| Compound | Symmetry | Method | Energy above the hull (EAH) [meV/atom] | Cohesive energy per atom [eV atom⁻¹] | Density of states at the Fermi energy [per eV per atom] | Bare electronic specific heat coefficient γ [mJ/(mol K²)] | Density [g/cm3] |
|---|---|---|---|---|---|---|---|
| Mn5GeB2 | No. 140 | r2SCAN meta-GGA | 53 | 4.31 | 0.57 | 10.72 | 7.15 |